| formula | symmetry | functional | shear modulus G [GPa] | elastic modulus [GPa] |
|---|---|---|---|---|
| Li2MnSnSe4 | Pc | r2SCAN meta-GGA | 13 | 36 |